{"compound": "monoclinic copper germanium sulfide", "space_group": "Cc, #9", "method": "r²SCAN", "S rms vibrational amplitude per axis at 0 K [pm]": 5.0, "S rms vibrational amplitude per axis at 300 K [pm]": 9.1, "Cu rms vibrational amplitude per axis at 0 K [pm]": 5.2, "Cu rms vibrational amplitude per axis at 300 K [pm]": 11.9, "Ge rms vibrational amplitude per axis at 0 K [pm]": 4.1, "Ge rms vibrational amplitude per axis at 300 K [pm]": 8.6}
{"compound": "shandite-type Co3InSnS2", "method": "r²SCAN", "S rms vibrational amplitude per axis at 0 K [pm]": 4.5, "S rms vibrational amplitude per axis at 300 K [pm]": 7.1, "Co rms vibrational amplitude per axis at 0 K [pm]": 4.0, "Co rms vibrational amplitude per axis at 300 K [pm]": 7.1, "In rms vibrational amplitude per axis at 0 K [pm]": 3.8, "In rms vibrational amplitude per axis at 300 K [pm]": 8.5}
{"compound": "lithium niobite", "space_group": "R3m, #160", "method": "r²SCAN", "Li rms vibrational amplitude per axis at 0 K [pm]": 8.8, "Li rms vibrational amplitude per axis at 300 K [pm]": 11.7, "O rms vibrational amplitude per axis at 0 K [pm]": 5.0, "O rms vibrational amplitude per axis at 300 K [pm]": 6.6, "Nb rms vibrational amplitude per axis at 0 K [pm]": 2.8, "Nb rms vibrational amplitude per axis at 300 K [pm]": 4.8}